Within DFT-r2SCAN, Al3Ir2La (C2/m, #12) is found to have a convex hull distance ΔE_hull of 46 meV per atom, an E_coh per atom of 5.72 eV/atom, an electronic DOS g(E_F) of 0.47 per eV per atom, an unenhanced Sommerfeld coefficient γ of 6.60 mJ/(mol K²), a density of 9.06 g/cm3 and a ΔH_f (incl. SOC) of -0.881 eV/atom.
MnNbS8Ta2 (Pmm2, #25) was studied in r2SCAN+rVV10, where its convex hull distance ΔE_hull equals 69 meV per atom, its E_coh per atom equals 5.35 eV/atom, its electronic DOS g(E_F) equals 0.42 per eV per atom, its unenhanced Sommerfeld coefficient γ equals 11.8 mJ/(mol K²), its density equals 5.55 g/cm3 and its ΔH_f (incl. SOC) equals -1.057 eV/atom.
Within DFT-r2SCAN, PtCu4Au5 (P4/mmm) is found to have a convex hull distance ΔE_hull of 43 meV per atom, an E_coh per atom of 3.88 eV/atom, an electronic DOS g(E_F) of 0.32 per eV per atom, an unenhanced Sommerfeld coefficient γ of 7.5 mJ/(mol K²), a density of 16.01 g/cm3 and a ΔH_f (incl. SOC) of -0.048 eV/atom.
Ca2PtZn3 (P63/mmc, #194) was studied in DFT-r2SCAN, where its convex hull distance ΔE_hull equals 0.0 meV per atom, its E_coh per atom equals 2.97 eV/atom, its electronic DOS g(E_F) equals 0.48 per eV per atom, its unenhanced Sommerfeld coefficient γ equals 6.84 mJ/(mol K²), its density equals 6.92 g/cm3 and its ΔH_f (incl. SOC) equals -0.586 eV/atom.